formula & space group & method & remark & result \\
\hline
CsLi$_{2}$Ba$_{2}$Pt$_{2}$ & I4/mmm & r²SCAN+rVV10 & the magnetic order is undecided & net magnetic moment μ 0.03 Bohr magnetons per atom \\
Rb$_{2}$Cd$_{2}$BiAs & P4mm & HSE06 & - & calculated VBM–CBM gap 0.38 eV \\